HfZr2VTe8 (C2/m)
functional: rev-vdW-DF2
density of states within about 0.4 eV of the Fermi level: 0.474 states/eV per atom
spin polarisation near the Fermi level: 38.94 %
largest spin moment on one atom: 1.518 μB

RaCaTi2O6 (radium calcium titanium oxide) (No. 123)
functional: HSE
calculated least direct gap: 3.48 eV
density: 6.22 g/cm³
energy above competing phases: 54 meV/atom

YbNi4P2 (ytterbium nickel phosphide) (No. 136)
functional: r²SCAN
bulk modulus: 175 GPa

intermetallic Y2Ni3Ga (No. 194)
functional: r²SCAN
shear modulus: 56 GPa
Young's modulus: 144 GPa